First-principles data

r2SCAN meta-GGA predicts that orthorhombic CsOsWO6 (space group #74) has a unit-cell volume of 541.4 Å³ and a number of formula units Z of 4.
HSE06 hybrid DFT predicts that orthorhombic SrNi2Ga2 (space group #70) has a unit-cell volume (40 atoms) of 752.9 Å³.
r2SCAN meta-GGA gives orthorhombic Eu2AgSi3 (space group #70) a unit-cell volume (Z = 16) of 2136 Å³ and a volume per atom of 22.25 Å³.
GFN1-xTB (tight binding) predicts that InGa2P3 (space group P63mc) has a unit-cell volume (12 atoms) of 281.6 Å³.
r2SCAN meta-GGA gives tetragonal Sr2ZrRuO6 (space group #87) a unit-cell volume (20 atoms) of 260.9 Å³ and a volume per atom of 13.04 Å³.
DFT (PBEsol) predicts that orthorhombic CsNa5H4F2 (space group #65) has a unit-cell volume (24 atoms) of 411.7 Å³ and a volume per atom of 17.16 Å³.
r2SCAN meta-GGA gives trigonal BiScIrO6 (space group #163) a unit-cell volume (Z = 2) of 235.8 Å³.
DFT-LDA gives rock-salt calcium selenide (space group #225) a unit-cell volume of 195.0 Å³ and a number of atoms in the cell of 8.
r2SCAN meta-GGA gives orthorhombic YHf2Re6 (space group #63) a unit-cell volume (Z = 8) of 1266 Å³ and a volume per atom of 17.58 Å³.
r2SCAN meta-GGA predicts that CaCoSi (space group P4/nmm) has a unit-cell volume (Z = 2) of 109.3 Å³ and a volume per atom of 18.22 Å³.
r2SCAN meta-GGA predicts that Ti3BC2 (space group Cmcm) has a unit-cell volume (24 atoms) of 250.1 Å³ and a volume per atom of 10.42 Å³.
DFT (PBEsol) gives orthorhombic Hf2ZrTiN4 (space group #47) a unit-cell volume of 88.25 Å³ and a number of formula units Z of 1.
DFT (PBEsol) predicts that tetragonal Cr2Ir3 (space group #139) has a unit-cell volume of 130.0 Å³, a number of atoms in the cell of 10 and a volume per atom of 13.00 Å³.
PET-OMat-S (machine-learned potential) predicts that rock-salt GeSe (space group Fm-3m) has a unit-cell volume of 182.3 Å³ and a number of atoms in the cell of 8.
DFT (PBEsol) gives orthorhombic BaPb2SrO4 (space group #65) a unit-cell volume of 287.1 Å³, a number of atoms in the cell of 16 and a volume per atom of 17.95 Å³.
r2SCAN meta-GGA gives CoH (space group P63/mmc) a unit-cell volume (4 atoms) of 25.00 Å³ and a volume per atom of 6.250 Å³.